With r²SCAN, we obtain for Cr3 Hf2 Si1 (R-3m) a 5d orbital population per Hf atom (occupied states) of 3.1, a centroid of the occupied Hf 5d PDOS (E_F = 0) of -1.87 eV, a 3d orbital population per Cr atom (occupied states) of 5.2, a centroid of the occupied Cr 3d PDOS (E_F = 0) of -1.75 eV, a 3p orbital population per Si atom (occupied states) of 3.0 and a centroid of the occupied Si 3p PDOS (E_F = 0) of -3.79 eV.
With r2SCAN+rVV10, we obtain for C₆H₄Cl₂N₂O (C2/c) a 2p orbital population per N atom (occupied states) of 3.5, a VBM-referenced center of mass of the occupied N 2p partial DOS of -4.85 eV, a 3p orbital population per Cl atom (occupied states) of 5.0 and a VBM-referenced center of mass of the occupied Cl 3p partial DOS of -3.51 eV.
Calculations on Al2 Sc5 Te2 (Cmce) with r²SCAN yield a 5p orbital population per Te atom (occupied states) of 4.6 and a centroid of the occupied Te 5p PDOS (E_F = 0) of -4.26 eV.
Calculations on Ti8C3N3S2 (P-3m1) with r²SCAN yield a 3p orbital population per S atom (occupied states) of 4.6 and a centroid of the occupied S 3p PDOS (E_F = 0) of -5.45 eV.
Calculations on Fe1 Ni4 S4 (I-42m) with r²SCAN yield a 3d orbital population per Ni atom (occupied states) of 8.8, a centroid of the occupied Ni 3d PDOS (E_F = 0) of -2.02 eV, a 3d orbital population per Fe atom (occupied states) of 6.7, a centroid of the occupied Fe 3d PDOS (E_F = 0) of -3.20 eV, a 3p orbital population per S atom (occupied states) of 4.7 and a centroid of the occupied S 3p PDOS (E_F = 0) of -5.26 eV.
With r²SCAN, we obtain for Ag5 Ca2 Zn4 (Fmmm) a 4d orbital population per Ag atom (occupied states) of 9.9, a centroid of the occupied Ag 4d PDOS (E_F = 0) of -5.15 eV, a 3d orbital population per Zn atom (occupied states) of 10 and a centroid of the occupied Zn 3d PDOS (E_F = 0) of -7.53 eV.
Calculations on Cu2 Ga2 Pd1 Pt1 Ti2 (P-4m2) with r²SCAN yield a 3d orbital population per Cu atom (occupied states) of 9.7, a centroid of the occupied Cu 3d PDOS (E_F = 0) of -3.35 eV, a 4s orbital population per Ga atom (occupied states) of 1.2, a centroid of the occupied Ga 4s PDOS (E_F = 0) of -7.46 eV, a 4p orbital population per Ga atom (occupied states) of 2.8 and a centroid of the occupied Ga 4p PDOS (E_F = 0) of -3.60 eV.
With r²SCAN, we obtain for Ag15 Ga1 Mg4 (P4/mmm) a 4d orbital population per Ag atom (occupied states) of 9.9, a centroid of the occupied Ag 4d PDOS (E_F = 0) of -5.11 eV, a 4s orbital population per Ga atom (occupied states) of 1.5, a centroid of the occupied Ga 4s PDOS (E_F = 0) of -6.31 eV, a 4p orbital population per Ga atom (occupied states) of 2.7 and a centroid of the occupied Ga 4p PDOS (E_F = 0) of -3.25 eV.